Computed values

Rh2ZrIn (Fm-3m, no. 225) by r2SCAN -> unit cell volume (Z = 4) 270.9 Å³, volume per atom 16.93 Å³
In4Bi (C2/m, no. 12) by PET-OMAD-S (machine-learned potential) -> conventional cell volume 268.7 Å³, number of formula units Z 2
Hg6Cd (R-3, no. 148) by r2SCAN -> cell volume (hexagonal axes) 546.6 Å³, number of formula units Z 3
HfNb3C4 (Pm-3m) by SCAN+rVV10 -> unit cell volume (8 atoms) 91.05 Å³, volume per atom 11.38 Å³
Ti4CAs2N (P-3m1, no. 164) by r2SCAN -> unit cell volume (Z = 1) 104.3 Å³
ordered Zr0.5Ti0.5O2 (Pmmm, no. 47) by rigid-ion Morse (force field) -> cell volume 141.0 Å³, number of atoms in the cell 12
CdMgTe2 (P3m1, no. 156) by PET-OMat-S (machine-learned potential) -> cell volume 141.7 Å³, number of formula units Z 1
Ba3Si2As4 (C2/c, no. 15) by HSE06 -> conventional cell volume (36 atoms) 1103 Å³, volume per atom 30.65 Å³
LaPdTl (P-62m, no. 189) by r2SCAN -> conventional cell volume 221.6 Å³, number of atoms in the cell 9
Cu3TaS3Te (R3m, no. 160) by PET-OMat-S (machine-learned potential) -> cell volume (hexagonal axes) 535.8 Å³, number of formula units Z 3
Co2Ag2AlSb (P3m1) by PBE -> unit cell volume (Z = 1) 99.63 Å³
HfZn7 (Fm-3m, no. 225) by AM05 -> cell volume (Z = 4) 479.1 Å³
Cu7Si (Fm-3m, no. 225) by r2SCAN+rVV10 -> cell volume V (32 atoms) 364.2 Å³, volume per atom 11.38 Å³
Tl2MnV2Se6 (C2/m, no. 12) by r2SCAN+rVV10 -> volume of the unit cell (Z = 2) 533.1 Å³
Sr2ScPt4Ge3 (P-4m2, no. 115) by r2SCAN -> conventional cell volume 202.2 Å³, number of formula units Z 1
ordered HgS0.25Se0.5Te0.25 (R3m, no. 160) by r2SCAN+SOC -> cell volume V (hexagonal axes, 24 atoms) 713.9 Å³, volume per atom 29.74 Å³